DFT results

Crystal  Space group  Case  Functional  Λ_median of heat-carrying phonons [nm]  Thermal-conductivity-weighted median phonon group velocity [km s⁻¹]  Median relaxation time of heat-carrying phonons [ps]
Sc3SnS6  R-3  at 300 K  DFT-r2SCAN  73  2.8  19
delta-HfN  -  T = 300 K  DFT-r2SCAN  390  2.7  120
PbTiO₃  P2₁/m, no. 11  T = 300 K  DFT-r2SCAN  5.4  2.3  4.3
Ba2ZnGe2O7  P-421m  at 600 K  DFT-r2SCAN  17  2.3  5.8
K2PbO3  P63/mcm  at 300 K  DFT-r2SCAN  29  2.6  10
AlWO₄  Cmmm, no. 65  T = 300 K  r2SCAN+U  68  4.0  15
lead-tin yellow type I (Pb₂SnO₄)  P4₂/mbc, no. 135  T = 300 K  DFT-r2SCAN  52  1.8  27
LaZn₂PN₄  I-42m, no. 121  T = 600 K  DFT-r2SCAN  26  3.4  6.5
Cd₂Sn₂AsP₃  C2, no. 5  T = 600 K  r2SCAN+rVV10  140  2.4  49
AgInGeSe₄  I-4, no. 82  T = 600 K  r2SCAN+rVV10  38  1.8  21
Mg2Si5N8  Cc  at 600 K  DFT-r2SCAN  69  5.6  7.4
FeAl₆  Cmcm, no. 63  T = 600 K  DFT-r2SCAN  3.8  3.7  0.99
In3SnO6  R-3  at 600 K  DFT-r2SCAN  23  2.7  6.1
Sr₂CoO₂Cl₂  I4/mmm, no. 139  T = 600 K  r2SCAN+U  7.7  2.9  2.8
Hf₂MoO₆  P-1, no. 2  T = 600 K  r2SCAN+U  29  3.5  7.6
modified pyrochlore RbFe₂F₆  -  T = 300 K  r2SCAN+U  7.1  1.9  4.7